Within DFT (r2SCAN), vacancy-ordered double perovskite Cs₂SnBr₆ in Fm3̄m is found to have a unit cell volume of 1325 Å³, a number of formula units Z of 4 and a volume per atom of 36.81 Å³. Within PET-OMat-S (machine-learned potential), MgCd2ZnSTe3 in Amm2 is found to have a unit cell volume of 503.5 Å³ and a number of atoms in the cell of 16. Mg₆Bi₃Sb in Cmc2₁ was studied in r2SCAN+rVV10, where its unit cell volume (40 atoms) equals 1174 Å³. Within DFT (PBEsol), SrCa₃S₄ in P4/mmm is found to have a unit cell volume of 188.6 Å³ and a number of formula units Z of 1. Within B3LYP, Pb₈Ti₁₅SiO₄₈ in Cm is found to have a unit cell volume (Z = 2) of 1748 Å³. Within DFT (r2SCAN), IrCuSnSb in P3m1 is found to have a unit cell volume (4 atoms) of 77.40 Å³ and a volume per atom of 19.35 Å³. Ag₈Cu in P1̄ was studied in PET-MAD-S 1.6 (machine-learned potential), where its unit cell volume (Z = 1) equals 151.2 Å³. Nb2C in P42/mnm was studied in DFT-LDA, where its unit cell volume equals 81.86 Å³ and its number of formula units Z equals 2. TiVO₄ in Cmmm was studied in r2SCAN+rVV10, where its unit cell volume equals 120.4 Å³ and its number of atoms in the cell equals 12. MoPt₂Ag in P4/mmm was studied in DFT-LDA, where its unit cell volume equals 60.20 Å³ and its number of atoms in the cell equals 4. Within r2SCAN+rVV10, MnSnS₂ in Pm is found to have a unit cell volume (Z = 16) of 1506 Å³. Within MS-PBEl, Cs₂SbOF₅ in I4mm is found to have a unit cell volume (18 atoms) of 437.7 Å³. Within DFT (PBE), Si₇C in P4̄3m is found to have a unit cell volume of 140.2 Å³ and a number of formula units Z of 1. CrBr₂ in P3̄m1 was studied in rev-vdW-DF2, where its unit cell volume (3 atoms) equals 75.45 Å³ and its volume per atom equals 25.15 Å³. CaFeBi₂O₆ in R3 was studied in DFT (r2SCAN), where its unit cell volume (hexagonal axes, 30 atoms) equals 396.3 Å³. Ti₃Si₄ in I4/mmm was studied in DFT (r2SCAN), where its unit cell volume (14 atoms) equals 204.5 Å³. Within DFT (r2SCAN), Sr4Bi2O in I4/mmm is found to have a unit cell volume of 443.0 Å³, a number of formula units Z of 2 and a volume per atom of 31.64 Å³. Within rev-vdW-DF2, VMoSe₃Te in Cm is found to have a unit cell volume (Z = 2) of 255.0 Å³. Within rigid-ion Morse (force field), BaSrTiSnO6 in I-4 (remark: doubtful) is found to have a unit cell volume of 261.6 Å³ and a number of formula units Z of 2. Within DFT (PBEsol), Y₂Pb in P4/nmm is found to have a unit cell volume (Z = 2) of 171.8 Å³. Within DFT (r2SCAN), LaSc₂Si₄ in Immm is found to have a unit cell volume of 275.0 Å³ and a number of atoms in the cell of 14. wurtzite GaP in P6₃mc was studied in MACE-MPA-0+D3(BJ) (machine-learned potential), where its unit cell volume equals 81.36 Å³ and its number of atoms in the cell equals 4. Within DFT (PBE), SrZn2As2 in P-3m1 is found to have a unit cell volume of 115.6 Å³ and a number of formula units Z of 1. Within r2SCAN+U, Zn₂Ni₂O₅ in C2/m is found to have a unit cell volume (Z = 16) of 1417 Å³. LiNbIrAl in P-42m was studied in DFT (r2SCAN), where its unit cell volume (Z = 4) equals 236.2 Å³. Within PET-MAD-S 1.6 (machine-learned potential), Ti3C2 MXene in P63/mmc is found to have a unit cell volume of 123.8 Å³ and a number of atoms in the cell of 10. Zr3TiN4 in Pm-3m was studied in DFT (r2SCAN), where its unit cell volume equals 92.16 Å³ and its number of formula units Z equals 1. Within DFT (r2SCAN), MnSb2 in Pa-3 is found to have a unit cell volume (Z = 4) of 290.7 Å³ and a volume per atom of 24.22 Å³. Sn in Pm3̄m was studied in WC, where its unit cell volume equals 28.40 Å³ and its number of atoms in the cell equals 1. Within DFT (PBEsol), Hf₆CoGa₂ in P6̄2m is found to have a unit cell volume (9 atoms) of 166.6 Å³ and a volume per atom of 18.51 Å³. Within PET-OMAD-S (machine-learned potential), TiNb2Ge2 in P4/mbm is found to have a unit cell volume (10 atoms) of 161.1 Å³. Within PET-OMat-S (machine-learned potential), Si₂CN₄ in Aea2 is found to have a unit cell volume of 379.1 Å³ and a number of atoms in the cell of 28.